Computed values

formula  space group  functional  transverse contraction ratio  density ρ [g/cm^3]  bulk modulus (K) [GPa]  longitudinal elastic wave velocity (vl) [km s⁻¹]
La2Pd4Sn3Si  P-4m2, No. 115  r2SCAN  0.39  8.31  105  4.07